DFT results

DFT (r2SCAN) predicts that PbZrS3 (space group Pnma) (at 300 K) has a median mean free path of heat carriers of 10 nm, a κ-weighted median phonon speed of 1.6 km/s and a median phonon lifetime (heat-carrying modes) of 6.6 ps.
DFT (r2SCAN) predicts that N4WZn3 (space group Pmn2_1) (absolute temperature 600 K) has a median mean free path of heat carriers of 86 nm, a κ-weighted median phonon speed of 2.8 km/s and a median phonon lifetime (heat-carrying modes) of 24 ps.
DFT (r2SCAN) gives MgS (magnesium sulfide) (space group R3m) (absolute temperature 300 K) a median mean free path of heat carriers of 61 nm, a κ-weighted median phonon speed of 3.3 km/s and a median phonon lifetime (heat-carrying modes) of 16 ps.
DFT (r2SCAN) gives CEr2N2O2 (space group P-3m1) (absolute temperature 600 K) a median mean free path of heat carriers of 11 nm, a κ-weighted median phonon speed of 2.6 km/s and a median phonon lifetime (heat-carrying modes) of 4.1 ps.
DFT (r2SCAN) gives Gd2HfO5 (space group Pnma) (absolute temperature 300 K) a median mean free path of heat carriers of 69 nm, a κ-weighted median phonon speed of 2.6 km/s and a median phonon lifetime (heat-carrying modes) of 26 ps.
DFT (r2SCAN) gives Li7VN4 (lithium nitridovanadate) (space group P4_2/nmc) (absolute temperature 600 K) a median mean free path of heat carriers of 2.8 nm, a κ-weighted median phonon speed of 4.9 km/s and a median phonon lifetime (heat-carrying modes) of 0.55 ps.
DFT (r2SCAN) gives Ca3Ga2P4 (space group C2/c) (absolute temperature 300 K) a median mean free path of heat carriers of 28 nm, a κ-weighted median phonon speed of 3.2 km/s and a median phonon lifetime (heat-carrying modes) of 8.1 ps.
DFT (r2SCAN) gives CuInO(PO4) (space group Pnma) (at 300 K) a median mean free path of heat carriers of 46 nm, a κ-weighted median phonon speed of 2.8 km/s and a median phonon lifetime (heat-carrying modes) of 12 ps.
DFT (r2SCAN) predicts that Ba4O6Zr (space group R-3c) (absolute temperature 300 K) has a median mean free path of heat carriers of 13 nm, a κ-weighted median phonon speed of 2.2 km/s and a median phonon lifetime (heat-carrying modes) of 6.3 ps.
DFT (r2SCAN) gives ClEuO3Se (space group Pnma) (absolute temperature 300 K) a median mean free path of heat carriers of 8.4 nm, a κ-weighted median phonon speed of 2.1 km/s and a median phonon lifetime (heat-carrying modes) of 3.7 ps.
DFT (r2SCAN) gives Sr2InRuO6 (space group P21/c) (at 300 K) a median mean free path of heat carriers of 23 nm, a κ-weighted median phonon speed of 3.0 km/s and a median phonon lifetime (heat-carrying modes) of 7.6 ps.
DFT (r2SCAN) predicts that CoScTe (space group F-43m) (absolute temperature 300 K) has a median mean free path of heat carriers of 41 nm, a κ-weighted median phonon speed of 2.9 km/s and a median phonon lifetime (heat-carrying modes) of 13 ps.
DFT (r2SCAN) gives Bi2BrGdO4 (space group P4/mmm) (absolute temperature 600 K) a median mean free path of heat carriers of 16 nm, a κ-weighted median phonon speed of 2.1 km/s and a median phonon lifetime (heat-carrying modes) of 7.1 ps.
DFT (r2SCAN) predicts that AlCrLa3S7 (space group P2_1) (absolute temperature 300 K) has a median mean free path of heat carriers of 31 nm, a κ-weighted median phonon speed of 2.5 km/s and a median phonon lifetime (heat-carrying modes) of 11 ps.
r²SCAN+rVV10 gives 1T-platinum disulfide (space group P-3m1) (absolute temperature 300 K) a median mean free path of heat carriers of 200 nm, a κ-weighted median phonon speed of 3.1 km/s and a median phonon lifetime (heat-carrying modes) of 46 ps.
DFT (r2SCAN) predicts that Lu2O2S (lutetium oxysulfide) (space group P-3m1) (absolute temperature 600 K) has a median mean free path of heat carriers of 25 nm, a κ-weighted median phonon speed of 2.5 km/s and a median phonon lifetime (heat-carrying modes) of 10 ps.